| formula | space group | method | result |
|---|---|---|---|
| K3GeTe3 | C2/c | r2SCAN+rVV10 | energy above the hull (EAH) 0.0 meV/atom; cohesive energy (E_coh) 3.00 eV atom⁻¹; calculated density 3.70 g cm⁻³; energy of formation including the spin-orbit interaction -0.947 eV atom⁻¹ |
| Li6NaRbSi2O8 | C2/m | r2SCAN | energy above the hull (EAH) 0.0 meV/atom; cohesive energy (E_coh) 4.91 eV atom⁻¹; calculated density 2.90 g cm⁻³ |